Calculated properties

At the r²SCAN, for its lowest face level, BaPtO3 (space group Pbca) shows an E_surf of 0.54 J m⁻² and a surface ionisation potential (IP) of the facet of 3.52 eV.